Calculated properties

triclinic Ba3(VO)2(PO4)4 (space group P-1), O self-interstitial (O(i)), in equilibrium with the phases into which the crystal would decompose; r2SCAN with HSE06 band edges; formation energy with Fermi level in mid gap: 2.73 eV
β-HfB2O5; HSE; theoretical least direct gap: 6.44 eV; theoretical band gap with spin-orbit coupling: 6.30 eV; density: 6.87 g/cm³; energy above competing phases: -19 meV/atom
rhombohedral SrMgSn2O6 (space group R3); DD-RSH-CAM; theoretical smallest direct gap: 5.714 eV
tetragonal ordered Ba0.25Sr0.75SnO3 (space group P4/mmm); MACE-MPA-0 (machine-learned potential); elastic constant C44: 77.59 GPa; Poisson's ratio (Hill average): 0.244; longitudinal speed of sound in a polycrystal: 6.311 km/s; transverse speed of sound in a polycrystal: 3.674 km/s; elastic Debye temperature: 502.6 K
rhombohedral K3Na3MnCl8 (space group R-3m); r2SCAN+U+rVV10; effective density of valence states at 300 K: 7.2e+20 per cm³; distance to the next valence band of its spin: 0.00 eV; distance to the valence top of the other spin: 1.04 eV
Na3Li2NpO6 (space group C2/m); r2SCAN + SOC; valence spin splitting: 0.00 meV; valence spin splitting coefficient α: 0.00 eV Å; conduction spin splitting: 0.00 meV; conduction spin splitting coefficient α: 0.00 eV Å
Cu2Sc2Ge4O13 (space group P21/m); r²SCAN; energy of formation: -2.10 eV per atom
orthorhombic Mg7Sn2Bi2 (space group Cmmm); r²SCAN; bulk over shear modulus: 1.60; longitudinal sound speed: 3.81 km/s; transverse sound speed: 2.22 km/s; mean sound speed: 2.47 km/s; Debye temperature: 241 K; minimum lattice thermal conductivity: 0.49 W/(m K)